Calculated properties

1. trigonal Zn₁₇Hf₁₈N₃₆ (space group P3m1): r²SCAN unit cell volume 866.2 Å³, number of formula units Z 1
2. tetragonal La₂Er₂Mg₂InAl (space group P4mm): r²SCAN cell volume 219.0 Å³, number of atoms in the cell 8
3. hexagonal Li₃Eu₃SbAs₂ (space group P6̄2m): PBE unit cell volume 211.6 Å³, number of atoms in the cell 9, volume per atom 23.51 Å³
4. Ti2V2Cu (space group Fmmm): PET-OMat-S (machine-learned potential) unit cell volume 290.9 Å³, number of atoms in the cell 20
5. rhombohedral Li₂NbSbO₆ (space group R3): SevenNet-0 (machine-learned potential) conventional cell volume (hexagonal axes, 30 atoms) 326.7 Å³
6. Ba3CeS7 (space group Imm2): r2SCAN+rVV10 unit cell volume 607.2 Å³, number of formula units Z 2, volume per atom 27.60 Å³
7. monoclinic Ce₃ThPu₂N₆ (space group C2/m): r²SCAN cell volume 389.8 Å³, number of atoms in the cell 24
8. tetragonal RbLa₂I₄Br (space group I4/mcm): HSE06+D3 conventional cell volume 1104 Å³, number of formula units Z 4, volume per atom 34.49 Å³
9. hexagonal sodium peroxide (Na₂O₂) (space group P6̄m2): r2SCAN+rVV10 unit cell volume (12 atoms) 145.2 Å³
10. CuPt-ordered InAlP2 (space group R3m): SCAN volume of the unit cell (hexagonal axes, 12 atoms) 273.8 Å³, volume per atom 22.82 Å³
11. rock-salt PbTe (space group Fm-3m): revPBE unit-cell volume (Z = 4) 292.3 Å³
12. tetragonal RbBe₄As₃ (space group P4/mmm): AM05 volume of the unit cell 142.3 Å³, number of atoms in the cell 8